First-principles data

[GGA-PBE] NaLuS₂ (space group R3̄m, No. 166): unit cell volume (hexagonal axes) = 264.4 Å³, number of atoms in the cell = 12
[r²SCAN+rVV10] WFeCoSi (space group F4̄3m, No. 216): unit cell volume (16 atoms) = 191.5 Å³
[PW91] W2MoO9 (space group Cmmm): unit cell volume (24 atoms) = 368.7 Å³
[rVV10] Ni2CrS4 (space group I-42m): unit cell volume (14 atoms) = 263.8 Å³
[GGA-PBEsol] Sc₂YAlO₆ (space group P6̄m2, No. 187): unit cell volume (Z = 1) = 121.1 Å³
[GGA-PBEsol] scheelite-type PbWO₄ (space group I4₁/a, No. 88): unit cell volume = 355.6 Å³, number of formula units Z = 4
[GGA-PBEsol] Mg₃Mn₃Se₄Te₂ (space group P3m1, No. 156) (remark: not the ground state): unit cell volume = 328.0 Å³, number of atoms in the cell = 12
[OFR2] AlB2-type ScZn₂: unit cell volume (3 atoms) = 50.20 Å³
[rMS-RPBEl] YB (space group Cmcm, No. 63): unit cell volume = 148.8 Å³, number of atoms in the cell = 8
[r²SCAN] inverse Heusler TiFe₂Co: unit cell volume (16 atoms) = 196.3 Å³
[r²SCAN] Pb₂SiSe₄ (space group P2₁/c, No. 14): unit cell volume = 836.6 Å³, number of atoms in the cell = 28
[r²SCAN] monoclinic MoO₂ (space group P2₁/c, No. 14): unit cell volume = 131.4 Å³, number of atoms in the cell = 12, volume per atom = 10.95 Å³
[r²SCAN] Ti₃CuAu₂ (space group P2₁/m, No. 11): unit cell volume (12 atoms) = 191.6 Å³
[r²SCAN+rVV10] CsK₂BiF₆ (space group R3, No. 146): unit cell volume (hexagonal axes, 30 atoms) = 627.8 Å³
[GFN1-xTB (tight binding)] TiO₂ (space group P3₁21, No. 152): unit cell volume (Z = 3) = 153.2 Å³
[r²SCAN] Ga₂PSb (space group P3m1, No. 156): unit cell volume = 97.57 Å³, number of formula units Z = 1, volume per atom = 24.39 Å³
[r²SCAN] Al₂Ga₄P₃As₃ (space group P1, No. 1): unit cell volume = 258.6 Å³, number of atoms in the cell = 12
[LDA] CsRbP₂F₈ (space group C2, No. 5): unit cell volume = 425.4 Å³, number of atoms in the cell = 24
[PET-OMat-S (machine-learned potential)] HgZn₅S₄Se₂ (space group P3m1, No. 156): unit cell volume (12 atoms) = 268.5 Å³
[BEEF-vdW] AuZnPd₂In₂ (space group Cm, No. 8): unit cell volume (12 atoms) = 219.0 Å³, volume per atom = 18.25 Å³
[r²SCAN+rVV10] pyrite-type PdSb₂: unit cell volume = 274.9 Å³, number of formula units Z = 4
[EAM (force field)] B19 TiAu martensite: unit cell volume = 71.68 Å³, number of atoms in the cell = 4
[PBE+D3(BJ)] AuScH₄ (space group Cmmm, No. 65): unit cell volume (Z = 2) = 110.4 Å³
[r²SCAN+U] CeMn₃Ru₄O₁₂ (space group Im3̄, No. 204): unit cell volume (Z = 2) = 430.8 Å³